Calculations on orthorhombic CoCu (space group Pmma) with DFT-r2SCAN (remark: another spin order may be lower) yield a magnetic moment per formula unit of 1.87 μB.

With rSCAN, we obtain for trigonal TlRhCrO6 (space group P312) (remark: doubtful: the run may have ended in a false, metastable or unconverged electronic or spin state; another spin order may be lower) a magnetic moment per formula unit of 0.57 μB.

Calculations on CaMnSSe (space group R3m) with DFT (LDA) (remark: not the ground state) yield a magnetic moment per formula unit of 4.97 μB.

With r2SCAN+rVV10, we obtain for Mn2TeSe3 (space group P-3m1) a magnetic moment per formula unit of 6.14 μB.

Calculations on trigonal NaIrIO6 (space group P312) with DFT-r2SCAN yield a magnetic moment per formula unit of 0.00 μB.

Calculations on HfIr2Pt (space group P4/mmm) with DFT-PBE yield a magnetic moment per formula unit of 0.00 μB.

Calculations on gamma-MnO2 (space group C2/m) with r2SCAN+U yield a magnetic moment per formula unit of 1.00 μB.

Calculations on trigonal PbBiInTe4 (space group P3m1) with r2SCAN+rVV10 yield a magnetic moment per formula unit of 0.00 μB.